DFT results

Cd3HgGe2Te8 (C2, No. 5) was studied in r2SCAN, where its conventional cell volume equals 992.5 Å³ and its number of formula units Z equals 2.
YC (C2/m) was studied in r2SCAN, where its unit cell volume equals 291.7 Å³, its number of atoms in the cell equals 16 and its volume per atom equals 18.23 Å³.
Within HSE06+D3, C30H36Br2N2S4 (P-1, No. 2) is found to have a unit cell volume (Z = 1) of 801.2 Å³ and a volume per atom of 10.83 Å³.
Within r2SCAN, In3Al2NSb4 (Imm2, No. 44) is found to have a unit cell volume (Z = 2) of 552.9 Å³ and a volume per atom of 27.65 Å³.
Within SevenNet-0 (machine-learned potential), Sr2Li3AgAl2Se8 (P2, No. 3) (remark: doubtful) is found to have a cell volume of 403.8 Å³ and a number of atoms in the cell of 16.
Within r2SCAN+D4, As4Te5I2 (R-3m, No. 166) is found to have a volume of the conventional unit cell (hexagonal axes, Z = 3) of 1017 Å³.
Within PBEsol, ScTiRh (P-62m, No. 189) is found to have a volume of the unit cell (Z = 3) of 157.8 Å³.
Within vdW-DF-cx, WOCl4 (I4) is found to have a volume of the conventional unit cell of 259.6 Å³ and a number of atoms in the cell of 12.
PdSb2 (Pnnm, No. 58) was studied in PET-OMAD-S (machine-learned potential), where its unit-cell volume (6 atoms) equals 140.3 Å³.
Cs2AuCl (Cmcm, No. 63) was studied in r2SCAN, where its unit cell volume equals 674.2 Å³, its number of formula units Z equals 4 and its volume per atom equals 42.14 Å³.
Sc3Hf2NbN6 (C2/m) was studied in r2SCAN, where its cell volume equals 270.8 Å³ and its number of atoms in the cell equals 24.
B3 ZrC was studied in SCAN, where its unit cell volume equals 130.4 Å³ and its number of atoms in the cell equals 8.
Within r2SCAN-L, TiMo4 (R-3m, No. 166) is found to have a cell volume (hexagonal axes) of 236.6 Å³, a number of formula units Z of 3 and a volume per atom of 15.77 Å³.
Ag3RuF8 (C222, No. 21) was studied in r2SCAN, where its conventional cell volume (Z = 2) equals 433.7 Å³.
Within B3LYP, spinel LiTi2O4 (Fd-3m, No. 227) is found to have a unit-cell volume (Z = 8) of 611.0 Å³ and a volume per atom of 10.91 Å³.
Within GFN1-xTB (tight binding), SnBi2Se4 (Cmme) is found to have a unit cell volume of 713.6 Å³ and a number of formula units Z of 4.
Pb2Hg2SSe3 (P3m1, No. 156) was studied in PBEsol, where its unit cell volume equals 257.6 Å³ and its number of formula units Z equals 1.
Within AM05, Na3PSe4 (Pmn2_1, No. 31) is found to have a cell volume (16 atoms) of 484.7 Å³ and a volume per atom of 30.29 Å³.
Ag5ZnGa8 (I-4, No. 82) was studied in r2SCAN, where its unit cell volume (Z = 2) equals 508.5 Å³ and its volume per atom equals 18.16 Å³.
α-Al2O3 (R-3c) was studied in PBEsol, at 300 K with vibrations, on the crystal relaxed again in that, where its volume of the unit cell (hexagonal axes) equals 260.1 Å³ and its number of formula units Z equals 6.
Within r2SCAN, BaS8 (C2) is found to have a unit cell volume (Z = 2) of 523.1 Å³.
Within r2SCAN+D4, Ba(IO3)2·H2O (C2/c, No. 15) is found to have a cell volume of 706.1 Å³ and a number of atoms in the cell of 48.
Mn4ZrTiSe8 (P-1, No. 2) was studied in r2SCAN, where its unit cell volume equals 306.7 Å³ and its number of formula units Z equals 1.
HfTi2N3 (I4/mmm, No. 139) was studied in PBEsol, where its cell volume V (12 atoms) equals 121.6 Å³ and its volume per atom equals 10.13 Å³.